r²SCAN+rVV10 predicts that Hf2Ti3Ge4 (space group Pnma) has a cell volume V of 598.3 Å³ and a number of atoms in the cell of 36.
DFT-PBEsol gives bct Sn (space group I4/mmm) a cell volume V of 52.12 Å³ and a number of atoms in the cell of 2.
r²SCAN+U predicts that CoCrZrO5 (space group Cc) has a cell volume V (Z = 4) of 351.0 Å³ and a volume per atom of 10.97 Å³.
DFT (r2SCAN) predicts that hP12-WB2 has a cell volume V (12 atoms) of 109.6 Å³.
DFT-PBEsol predicts that Mg4NiPtS8 (space group C2/m) has a cell volume V of 534.3 Å³ and a number of atoms in the cell of 28.
GFN1-xTB (tight binding) gives Ga5AlAs5P (space group P3m1) a cell volume V of 280.7 Å³, a number of formula units Z of 1 and a volume per atom of 23.40 Å³.
DFT-PBE gives B2 YZn a cell volume V (2 atoms) of 45.71 Å³.
DFT (r2SCAN) predicts that BaPbTeO6 (space group P312) has a cell volume V (9 atoms) of 149.8 Å³.
hybrid DFT (HSE06) gives δ-AuSn a cell volume V of 92.00 Å³ and a number of formula units Z of 2.
DFT (LDA) gives A15 Cr3Si a cell volume V (8 atoms) of 86.94 Å³ and a volume per atom of 10.87 Å³.
MACE-MPA-0 (machine-learned potential) gives BaThTe4 (space group C2/m) a cell volume V of 865.4 Å³ and a number of formula units Z of 4.
DFT-PBEsol gives In2GaP2As (space group P3m1) a cell volume V (Z = 1) of 147.0 Å³.